the interface between Cu(001) and valentinite-type Sb₂O₃(100) was studied in r2SCAN+rVV10, where its interfacial separation equals 2.27 Å.
the interface between Zr(0001) and orthorhombic perovskite-type LaScO₃(100) was studied in r2SCAN+rVV10, where its interfacial separation equals 1.38 Å.
Within r2SCAN+rVV10, the interface between Sn(100) and ilmenite-type ZnTiO₃(0001) is found to have an interfacial separation of 2.22 Å.
Within r2SCAN+rVV10, Ag(111) on Nb2O5(111) (B-type pentoxide structure) is found to have an interfacial separation of 2.03 Å.
the interface between Mo(110) and Ti-terminated 211 MAX-type Ti₂AlN(0001) was studied in r2SCAN+rVV10, where its interfacial separation equals 2.33 Å.
the interface between V(110) and Si-terminated caesium chloride-type RuSi(111) was studied in r2SCAN+rVV10, where its interfacial separation equals 1.74 Å.
the interface between W(110) and Sr-terminated orthorhombic perovskite-type SrHfO₃(101) was studied in r2SCAN+rVV10, where its interfacial separation equals 2.40 Å.
the interface between TiAl(101) and rutile-type RuO₂(110) was studied in r2SCAN+rVV10, where its interfacial separation equals 0.85 Å.